- SeICl (P1, no. 1): evGW@r2SCAN calculated bandgap 2.8 eV
- AgCuVO₄ (Pnma, no. 62), temperature: 300: Boltzmann equation in PET-OMat, on a structure that the potential relaxed and DFT didn't average phonon thermal conductivity at 300 K from Boltzmann transport with an ML potential 1.10 W/(m K), BTE-calculated κ_latt in the direction of easiest heat flow at 300 K (ML interatomic potential) 1.28 W/(m K), Boltzmann-transport lattice thermal conductivity κ_l along the poorest-conducting direction at 300 K from a machine-learned force field 0.97 W/(m K), κ_L,max/κ_L,min at 300 K (MLIP, BTE) 1.31, average lattice thermal conductivity without isotope scattering at 300 K from the Boltzmann transport equation with a machine-learned interatomic potential 1.10 W/(m K), MLIP-predicted mean relative line width of the phonon modes at 300 K from the Peierls-Boltzmann equation 5.77 %
- TbPS (Pnma, no. 62): DFT-r2SCAN modulus of rigidity (G) 57.0 GPa, Young's modulus (Y) 140 GPa, lateral contraction ratio ν 0.23, density 6.10 g cm⁻³, K 87.5 GPa, elastic anisotropy index Aᵁ 0.37
- Cd₂Pb₃O₈ (C2/m, no. 12), lattice parameters set to Cd₂Sn₃O₈ values: DFT-PBEsol calculated bandgap 0.4 eV
- ScZr₃F₁₅ (R3̄c, no. 167): DFT-r2SCAN average QTAIM atomic volume of Sc 8.2 Å³, average QTAIM atomic volume of Zr 9.2 Å³, average QTAIM atomic volume of F 13.1 Å³
- Ba2P2S6 (P21/c), (010) surface, ending in half a plane of S over half a plane of S and P: r2SCAN+rVV10 energy of filled surface states above the top of the valence band 0.24 eV, tensile surface stress τ averaged over in-plane directions -0.3 N/m
- CoSi₂(110) [Fm3̄m] deposited on Sr₃SnO(110) [Pm3̄m]: r2SCAN+rVV10 ideal work of separation 1.39 J m⁻², minimum distance across the interface d_min 3.10 angstrom, contact potential V_c 3.23 eV
- Pt2HfSi (Cmcm): DFT-r2SCAN V_zz at the Si nucleus -0.25 ×10²¹ V/m²
- CrRu₂Ir₅ (Fmm2, no. 42): DFT-r2SCAN stiffness coefficient c11 612 GPa, stiffness coefficient c12 182 GPa, stiffness coefficient c13 194 GPa, stiffness coefficient c22 619 GPa, stiffness coefficient c23 190 GPa, stiffness coefficient c33 604 GPa
- orthorhombic GdAlO₃: DFT-r2SCAN maximum local magnetic moment 6.87 μB, magnetization 0.00 T, energetic preference for ferromagnetism over the lowest-lying alternative ordering -2 meV per magnetic atom [experimental value: ordered moment = 6.1 μB (for Gd, below 0.83 of the Néel temperature, neutron diffraction)]
- Ni(001) on PdCoO2(01−12) (delafossite structure): r2SCAN+rVV10 ideal work of separation 2.96 J m⁻², work of adhesion (capped at twice the metal surface energy) 2.96 J m⁻², angle of contact 89 °, film–substrate separation 1.57 angstrom
- Sr3In2P4 (Pnnm): r2SCAN+rVV10 atomic volume 27 Å^3/atom